DFT results

Calculations on delafossite CuYO2 (R-3m, #166) with DFT-r2SCAN yield a Frohlich mass (hole) of 4.3 m_e and a Frohlich mass (electron) of 0.76 m_e.